DFT results

[rigid-ion Morse (force field)] Ge3 O8 Sn1 in Pmmm, #47: cell volume V = 120.4 Å³, number of formula units Z = 1, volume per atom = 10.03 Å³
[DFT (r2SCAN)] BaZnIn3 in I4mm: unit cell volume = 274.2 Å³, number of formula units Z = 2
[DFT (r2SCAN)] WPdNi intermetallic in Cmcm, #63: unit-cell volume (Z = 4) = 161.6 Å³
[DFT-PBEsol] ZrHg3 in Pm-3m: cell volume V (4 atoms) = 83.48 Å³